Simulation summary

Formula  Symmetry  System  Method  Remark  Result
SbTe  P3̄m1  -  r2SCAN + spin-orbit coupling  The undoped crystal's own electrons and holes change the coefficient by 10 μV/K or more up to 10¹⁹ per cm³ at 300 K, up to 10²⁰ at 600 K and up to 10²⁰ at 900 K, and the second set's often at heavier doping and lower temperature too. Those values hang on the overlap, and on giving electrons and holes the same relaxation time. r2SCAN can close a real gap. HSE06 gives these bands no gap  undoped carriers of each sign (300 K) 1.8e+19 per cm³; undoped carriers of each sign (600 K) 3.6e+19 per cm³; undoped carriers of each sign (900 K) 6.8e+19 per cm³
La₃NiAlS₇  P6₃  neutral Al vacancy (V_Al), Al-rich  r2SCAN  -  unrelaxed formation energy 7.17 eV; change of net moment 1 μB
monolayer WS2 on Sc(0001)  -  -  r2SCAN+rVV10 with HSE06 band edges  this method failed a lab check: a barrier's change between two contacts, against spectra  electron barrier 0.676 eV; hole barrier 1.39 eV
Cs3LiCo2Br8  P-3m1  -  r2SCAN+U+rVV10  -  energy above hull 30 meV/atom; density 4.03 g/cm³
Mg₂CoIr₅B₂  P4/mbm  (110)-oriented surface, terminated by a half-occupied layer of Co, with MgIr₂ beneath  r2SCAN  -  moment within spheres of topmost atoms (Co) 2.18 μB
CV₂  P3̄m1  -2.4% uniaxial strain along [11-20]  GFN1-xTB (tight binding)  without LO-TO splitting  highest zone-center phonon frequency 447 cm-1
Hf₂Fe₃Si  P6₃/mmc  -  r2SCAN+rVV10  -  bulk modulus 172 GPa
Ca₂OsO₆  P4₂/mnm  -  HSE06  -  calculated least direct gap 2.02 eV; calculated band gap with spin-orbit coupling 1.93 eV; calculated least direct gap with spin-orbit coupling 1.93 eV
WTeO₆  P3  -  LDA  doubtful: it includes the strain energy of another functional's geometry  formation energy -1.77 eV/atom
Ti₄InN₃  P6₃/mmc  -  r2SCAN  -  shear modulus (Hill average) 141.5 GPa; Young's modulus (Hill average) 344.0 GPa; elastic constant C11 404.1 GPa; elastic constant C12 102.3 GPa; elastic constant C13 112.2 GPa; elastic constant C33 356.1 GPa
Li₂LaYSe₄  P2/m  -  HSE06  -  calculated smallest direct gap 2.445 eV
double perovskite La₂NiTiO₆  -  -  r2SCAN+U+rVV10  -  density 6.61 g/cm³; energy above competing phases -47 meV/atom
Mg₃WN₄  Pmn2₁  -  r2SCAN  -  electrons per atom (filled shells, W 5d) 3.5; band centre from the valence band top (filled shells, W 5d) -3.31 eV; electrons per atom (filled shells, N 2p) 4.6; band centre from the valence band top (filled shells, N 2p) -1.86 eV
Nb₅Fe  P4/mmm  +1.6% biaxial strain in the (001) plane, other dimensions held  HISS  -  calculated band gap 0.00 eV
NiCoIr₂O₆  P1̄  -  r2SCAN+U  -  largest atomic moment 2.52 μB; magnetisation 0.00 T
C2H7GdO8S  P-1  (010) surface, ending in H (out of HO) over C (out of CH2O), H2O (out of CH2O), H, C, O (out of HO) and H  r2SCAN+rVV10  -  moment within spheres of topmost atoms (Gd) 6.87 μB
Na₂MoF₆  P3̄1m  +1.5% biaxial strain in the (10-10) plane  r2SCAN  -  lattice constant c 4.750 Å; density 3.513 g/cm³; mean distance to the nearest neighbour 2.036 Å; shortest distance from Na to its first shell of neighbours 2.260 Å; longest distance from Na to its first shell of neighbours 2.288 Å; strain normal to the (10-10) plane -1.833 %
Ni5AlAs2  Immm  -  r2SCAN  -  resistivity times mean free path along worst axis 17.4 ×10⁻¹⁶ Ω m²
YAuZn₄  P6̄m2  -  r2SCAN  -  mean Bader charge (Y) 1.71 e; mean Bader charge (Au) -1.23 e; mean Bader charge (Zn) -0.12 e
Li3BN2  P21/c  N vacancy, site 4e at 0.49 0.2 0.13  r2SCAN with HSE06 band edges  further charges may be stable  emission width at 300 K (hole capture at charge 0) 0.69 eV
Na₄Pt₃  P6/mmm  -  r2SCAN  -  states at the Fermi level per eV per atom of its element (Pt 5d) 0.35
C20H20N2O6  P-1  -  r2SCAN+rVV10  -  field gradient Vzz (N) -6.97 ×10²¹ V/m²; field gradient's asymmetry (N) 0.06; quadrupole coupling size (N) 3.45 MHz; highest NQR line (N) 2.63 MHz
monosodium phosphoramidate (NaPO₃NH₃)  P6₃  N antisite on the O site (N_O)  DD-RSH-CAM  -  transition level above valence band (+1/0) 3.78 eV; transition level below conduction band (+1/0) 6.21 eV; transition level above valence band (0/-1) 4.23 eV; transition level below conduction band (0/-1) 5.75 eV
melt-quenched amorphous Ge₄₈Sb₂₂S₃₀  -  -  r2SCAN with HSE06's shift  a learned potential made the glass  refractive index at 1550 nm 4.165